r2SCAN gives PtAg₃Au₄ [No. 71] an intraband plasma frequency of 6.47 eV, an rms electron group velocity at EF of 10.3 ×10⁵ m/s, a ρλ of 12.7 ×10⁻¹⁶ Ω m², a minimum plasma frequency of 5.79 eV, a largest principal plasma frequency of 6.81 eV and a ρλ product along the best axis of 10.7 ×10⁻¹⁶ Ω m².
r2SCAN gives CaZr₂Pd₃ [No. 123] an intraband plasma frequency of 4.35 eV, an rms electron group velocity at EF of 4.46 ×10⁵ m/s, a ρλ of 12.4 ×10⁻¹⁶ Ω m², a minimum plasma frequency of 2.92 eV, a largest principal plasma frequency of 4.92 eV and a ρλ product along the best axis of 9.91 ×10⁻¹⁶ Ω m².
r2SCAN predicts that SrPd₃Ag₂ [No. 191] has an intraband plasma frequency of 4.24 eV, an rms electron group velocity at EF of 6.37 ×10⁵ m/s, a ρλ of 18.4 ×10⁻¹⁶ Ω m², a minimum plasma frequency of 4.02 eV, a largest principal plasma frequency of 4.66 eV and a ρλ product along the best axis of 17.8 ×10⁻¹⁶ Ω m².
r2SCAN predicts that Sc₄SiPSe₂ [No. 10] has an intraband plasma frequency of 3.72 eV, an rms electron group velocity at EF of 6.41 ×10⁵ m/s, a ρλ of 23.0 ×10⁻¹⁶ Ω m², a minimum plasma frequency of 3.43 eV, a largest principal plasma frequency of 3.87 eV and a ρλ product along the best axis of 21.4 ×10⁻¹⁶ Ω m².
r2SCAN gives Nb14MoRu [Cmmm] an intraband plasma frequency of 5.92 eV, an rms electron group velocity at EF of 4.70 ×10⁵ m/s, a ρλ of 7.19 ×10⁻¹⁶ Ω m², a minimum plasma frequency of 4.89 eV, a largest principal plasma frequency of 7.08 eV and a ρλ product along the best axis of 5.09 ×10⁻¹⁶ Ω m².
r2SCAN+rVV10 gives La₄PtTe₃ [No. 65] an intraband plasma frequency of 2.26 eV, an rms electron group velocity at EF of 3.13 ×10⁵ m/s, a ρλ of 33.1 ×10⁻¹⁶ Ω m², a minimum plasma frequency of 1.52 eV, a largest principal plasma frequency of 2.67 eV and a ρλ product along the best axis of 24.6 ×10⁻¹⁶ Ω m².
r2SCAN predicts that La4ZnIn [C2/m] has an intraband plasma frequency of 3.44 eV, an rms electron group velocity at EF of 4.34 ×10⁵ m/s, a ρλ of 19.4 ×10⁻¹⁶ Ω m², a minimum plasma frequency of 2.86 eV, a largest principal plasma frequency of 3.73 eV and a ρλ product along the best axis of 16.4 ×10⁻¹⁶ Ω m².
r2SCAN gives VRh₃Zn₂ [No. 65] an intraband plasma frequency of 2.10 eV, an rms electron group velocity at EF of 2.41 ×10⁵ m/s, a ρλ of 32.0 ×10⁻¹⁶ Ω m², a minimum plasma frequency of 1.90 eV, a largest principal plasma frequency of 2.26 eV and a ρλ product along the best axis of 25.9 ×10⁻¹⁶ Ω m².
r2SCAN gives MgAuIn [No. 216] an intraband plasma frequency of 7.66 eV, an rms electron group velocity at EF of 11.5 ×10⁵ m/s and a ρλ of 9.97 ×10⁻¹⁶ Ω m².
r2SCAN gives Mn5SiP2 [Immm] an intraband plasma frequency of 3.05 eV, an rms electron group velocity at EF of 3.09 ×10⁵ m/s, a ρλ of 17.6 ×10⁻¹⁶ Ω m², a minimum plasma frequency of 2.77 eV, a largest principal plasma frequency of 3.51 eV and a ρλ product along the best axis of 14.0 ×10⁻¹⁶ Ω m².
r2SCAN gives HfAl2Si [Cmcm] an intraband plasma frequency of 4.48 eV, an rms electron group velocity at EF of 6.80 ×10⁵ m/s, a ρλ of 17.3 ×10⁻¹⁶ Ω m², a minimum plasma frequency of 3.42 eV, a largest principal plasma frequency of 5.51 eV and a ρλ product along the best axis of 12.0 ×10⁻¹⁶ Ω m².
r2SCAN predicts that Zr5FePt2 [Pbam] has an intraband plasma frequency of 2.62 eV, an rms electron group velocity at EF of 2.31 ×10⁵ m/s, a ρλ of 18.1 ×10⁻¹⁶ Ω m², a minimum plasma frequency of 2.33 eV, a largest principal plasma frequency of 3.07 eV and a ρλ product along the best axis of 14.0 ×10⁻¹⁶ Ω m².
r2SCAN gives CoNi₁₂Ge₃ [No. 123] an intraband plasma frequency of 2.24 eV, an rms electron group velocity at EF of 1.82 ×10⁵ m/s, a ρλ of 22.6 ×10⁻¹⁶ Ω m², a minimum plasma frequency of 1.64 eV, a largest principal plasma frequency of 2.49 eV and a ρλ product along the best axis of 19.0 ×10⁻¹⁶ Ω m².
r2SCAN+rVV10 predicts that InZr4Te8 [R-3m] has an intraband plasma frequency of 2.01 eV, an rms electron group velocity at EF of 3.74 ×10⁵ m/s, a ρλ of 47.9 ×10⁻¹⁶ Ω m², a minimum plasma frequency of 0.84 eV, a largest principal plasma frequency of 2.39 eV and a ρλ product along the best axis of 34.4 ×10⁻¹⁶ Ω m².
r2SCAN predicts that Ni₃Zn₂As [No. 166] has an intraband plasma frequency of 4.63 eV, an rms electron group velocity at EF of 4.02 ×10⁵ m/s, a ρλ of 10.8 ×10⁻¹⁶ Ω m², a minimum plasma frequency of 3.43 eV, a largest principal plasma frequency of 6.37 eV and a ρλ product along the best axis of 6.43 ×10⁻¹⁶ Ω m².
r2SCAN gives Cr₃Mn₅ [No. 65] an intraband plasma frequency of 4.60 eV, an rms electron group velocity at EF of 4.79 ×10⁵ m/s, a ρλ of 12.5 ×10⁻¹⁶ Ω m², a minimum plasma frequency of 4.49 eV, a largest principal plasma frequency of 4.72 eV and a ρλ product along the best axis of 12.3 ×10⁻¹⁶ Ω m².
r2SCAN gives BiInTaO6 [P42nm] an intraband plasma frequency of 2.29 eV, an rms electron group velocity at EF of 3.78 ×10⁵ m/s, a ρλ of 35.8 ×10⁻¹⁶ Ω m², a minimum plasma frequency of 0.78 eV, a largest principal plasma frequency of 2.76 eV and a ρλ product along the best axis of 24.9 ×10⁻¹⁶ Ω m².
r2SCAN predicts that SrFe₄P₁₂ skutterudite has an intraband plasma frequency of 1.34 eV, an rms electron group velocity at EF of 1.54 ×10⁵ m/s, a ρλ of 56.3 ×10⁻¹⁶ Ω m² and a degree of spin polarization of the current of 24 %.
r2SCAN predicts that Mg3Ti2TaN6 [C2/m] has an intraband plasma frequency of 3.39 eV, an rms electron group velocity at EF of 4.56 ×10⁵ m/s, a ρλ of 20.5 ×10⁻¹⁶ Ω m², a minimum plasma frequency of 2.58 eV, a largest principal plasma frequency of 3.96 eV and a ρλ product along the best axis of 16.0 ×10⁻¹⁶ Ω m².
r2SCAN predicts that Y4SnGeC [Cmcm] has an intraband plasma frequency of 1.28 eV, an rms electron group velocity at EF of 4.78 ×10⁵ m/s, a ρλ of 155 ×10⁻¹⁶ Ω m², a minimum plasma frequency of 1.22 eV, a largest principal plasma frequency of 1.37 eV and a ρλ product along the best axis of 152 ×10⁻¹⁶ Ω m².
r2SCAN predicts that Ag3RhBr2F6 [C2/m] has an intraband plasma frequency of 1.35 eV, an rms electron group velocity at EF of 1.94 ×10⁵ m/s, a ρλ of 57.1 ×10⁻¹⁶ Ω m², a minimum plasma frequency of 0.95 eV, a largest principal plasma frequency of 1.71 eV and a ρλ product along the best axis of 39.2 ×10⁻¹⁶ Ω m².
r2SCAN gives ZrCuP [I4/mmm] an intraband plasma frequency of 4.42 eV, an rms electron group velocity at EF of 5.56 ×10⁵ m/s, a ρλ of 14.5 ×10⁻¹⁶ Ω m², a minimum plasma frequency of 3.43 eV, a largest principal plasma frequency of 4.84 eV and a ρλ product along the best axis of 12.2 ×10⁻¹⁶ Ω m².
r2SCAN predicts that Pt₃Sn₂Ge₂ [No. 12] has an intraband plasma frequency of 5.29 eV, an rms electron group velocity at EF of 8.07 ×10⁵ m/s, a ρλ of 15.1 ×10⁻¹⁶ Ω m², a minimum plasma frequency of 4.39 eV, a largest principal plasma frequency of 5.95 eV and a ρλ product along the best axis of 12.6 ×10⁻¹⁶ Ω m².
r2SCAN gives LaYMn4Si4 [P4/mmm] an intraband plasma frequency of 1.61 eV, an rms electron group velocity at EF of 1.77 ×10⁵ m/s, a ρλ of 37.7 ×10⁻¹⁶ Ω m², a minimum plasma frequency of 1.50 eV, a largest principal plasma frequency of 1.66 eV and a ρλ product along the best axis of 34.4 ×10⁻¹⁶ Ω m².